DFT results

Within r²SCAN+U fit to orders, Monte Carlo, rhombohedral MoFeF₆ [R3̄, rhombohedral] (transition: Curie) is found to have a Curie temperature from exchange parameters fitted to energies of magnetic configurations of 235 K.
Within r²SCAN+U+rVV10 fit to orders, Monte Carlo, monoclinic V₃O₅F [Pm, monoclinic] is found to have a Curie temperature from exchange parameters fitted to energies of magnetic configurations of 178 K.
monoclinic V₄O₇F [Cm, monoclinic] was studied in r²SCAN+U fit to orders, Monte Carlo, where its Curie temperature from exchange parameters fitted to energies of magnetic configurations equals 197 K.
Within r²SCAN+U fit to orders, Monte Carlo, rhombohedral Ac₂MnNiO₆ [R3̄, rhombohedral] (transition: Curie) is found to have a Curie temperature from exchange parameters fitted to energies of magnetic configurations of 332 K.
rhombohedral PtCoF₆ [R3̄, rhombohedral] was studied in r²SCAN+U fit to orders, Monte Carlo, where its Curie temperature from exchange parameters fitted to energies of magnetic configurations equals 9 K.
hexagonal EuLiF₃ [P6₃/m, hexagonal] (transition: Curie) was studied in r²SCAN fit to orders, Monte Carlo, where its Curie temperature from exchange parameters fitted to energies of magnetic configurations equals 18 K.
Rb2CrBr4 [Cmce] was studied in r²SCAN+rVV10 fit to orders, Monte Carlo, where its Curie temperature from exchange parameters fitted to energies of magnetic configurations equals 265 K.
monoclinic Mn₃F₈ [P2₁/c, monoclinic] (transition: Curie) was studied in r²SCAN+U+rVV10 fit to orders, Monte Carlo, where its Curie temperature from exchange parameters fitted to energies of magnetic configurations equals 58 K.
When NiMnO3 (R-3) is measured, the Curie temperature is 435 K. Within r²SCAN+rVV10 fit to orders, Monte Carlo, ilmenite-type NiMnO3 [R-3] (transition: Curie) is found to have a Curie temperature from exchange parameters fitted to energies of magnetic configurations of 425 K.
Within r²SCAN+U fit to orders, Monte Carlo, cubic FeMnRbF₆ [F4̄3m, cubic] (transition: Curie) is found to have a Curie temperature from exchange parameters fitted to energies of magnetic configurations of 311 K.